{"compound": "Mg14NiAlO16", "space_group": "P4/mmm, #123", "method": "r2SCAN+U", "E_f [eV per atom]": -2.89}
{"compound": "LaMgNiAl", "space_group": "Amm2, #38", "method": "r²SCAN", "E_f [eV per atom]": -0.40}
{"compound": "Mg2WIr5B2", "space_group": "P4/mbm, #127", "method": "r²SCAN", "E_f [eV per atom]": -0.46}
{"compound": "NiCuGa2", "space_group": "I-4m2, #119", "method": "PET-OMat-S (machine-learned potential)", "E_f [eV per atom]": -0.18}
{"compound": "CaSiN2", "space_group": "P4/nmm", "method": "SCAN", "remark": "doubtful: it includes the strain energy of another functional's geometry", "E_f [eV per atom]": -1.15}
{"compound": "Ba2InSbP", "space_group": "P2_1/m, #11", "method": "r2SCAN+rVV10", "E_f [eV per atom]": -0.99}
{"compound": "vanadium ditelluride", "space_group": "C2/m, #12", "method": "r2SCAN+rVV10", "E_f [eV per atom]": -0.45}
{"compound": "Nb6Mo5Co", "space_group": "Immm, #71", "method": "PBEsol", "E_f [eV per atom]": -0.11}
{"compound": "Y5GeSe4", "space_group": "Immm, #71", "method": "r²SCAN", "E_f [eV per atom]": -1.89}
{"compound": "MoRh2", "space_group": "Immm, #71", "method": "r2SCAN+rVV10", "E_f [eV per atom]": -0.18}
{"compound": "Nb12CrGa5C6", "space_group": "Amm2, #38", "method": "r²SCAN", "E_f [eV per atom]": -0.54}
{"compound": "C7H10Cl3NO4", "space_group": "P31", "method": "r2SCAN+rVV10", "E_f [eV per atom]": -0.50}